Simulation summary

Task: estimate the r²SCAN result for Ce3 Ga1 Mg2 Pt3 (Amm2).
Answer: total magnetic moment per formula unit 3.08 μB

Task: estimate the PBEsol result for As2 Ba1 Co2 (I4/mmm) (remark: other calculations of this phase find no net moment).
Answer: net moment per formula unit 0.81 μB

Task: estimate the PBE result for As6 La1 Mn2 Pt2 (C2/c).
Answer: total magnetic moment 0.00 μB/formula unit

Task: estimate the PBE+U result for Cs1 F7 Ni1 Sn1 (Cmcm) (remark: another spin order may be lower).
Answer: net moment per formula unit 2.0 μB

Q: What does PBE give for Hf1 O8 Ti2 W1 (Cmm2) (remark: another spin order may be lower)?
A: The net magnetic moment is 1.66 μB per formula unit.

Q: What does r²SCAN give for B1 Mo1 Nb1 (Cmcm)?
A: The total spin moment is 0.00 μB per formula unit.

Task: estimate the r2SCAN+rVV10 result for C4H8CuN2O4 (P2_1/c).
Answer: total spin moment per formula unit 0.50 μB

Q: What does HSE06+D3 give for As1 Ba1 Rb1 (P6_3/mmc)?
A: The total magnetic moment is 0.00 μB per formula unit.

Task: estimate the r2SCAN+rVV10 result for Co1 Sc6 Te2 (P-62m) (remark: the magnetic order is undecided).
Answer: total magnetic moment per formula unit 1.58 μB

Task: estimate the r2SCAN+U+rVV10 result for H1 O2 Ra1 V1 (C2/m).
Answer: magnetic moment per formula unit 0.00 μB

Task: estimate the r²SCAN result for B1 Ga2 Li3 S4 Te2 (I-42d).
Answer: total magnetic moment 0.00 μB per formula unit

Task: estimate the r²SCAN result for Mn5Co6Ga (Cmmm).
Answer: magnetic moment per formula unit 20.05 μB

Q: What does HSE06 give for Mg1 O6 Sn2 Sr1 (R3)?
A: The total magnetization per formula unit is 0.00 Bohr magnetons.

Q: What does PBEsol give for cubic TlCrF3?
A: The magnetic moment is 4.0 μB/formula unit.

Q: What does r²SCAN give for CaMn2Pt2 (I4/mmm)?
A: The net magnetic moment is 0.00 μB per formula unit.

Task: estimate the r2SCAN+rVV10 result for B2 C2 Mg1 (Cmce).
Answer: net moment per formula unit 0.00 μB